Ba₂PdAu₃Sn₄ intermetallic (space group P-4m2) / r2SCAN meta-GGA / interband ε2 (3 eV) 9.4 / interband ε2 (5 eV) 6.0
VFeNiAl intermetallic (space group F-43m) / r2SCAN meta-GGA / interband ε2 (3 eV) 24 / interband ε2 (5 eV) 5.6
NbMnRhGa intermetallic (space group F-43m) / r2SCAN meta-GGA / interband ε2 (3 eV) 21 / interband ε2 (5 eV) 12
Ti3RhGa2 (space group P4/mmm) / r2SCAN meta-GGA / interband ε2 (0.5 eV) 36 / interband ε2 (0.75 eV) 40 / interband ε2 (1 eV) 38 / interband ε2 (1.25 eV) 34 / interband ε2 (1.5 eV) 28 / interband ε2 (2 eV) 22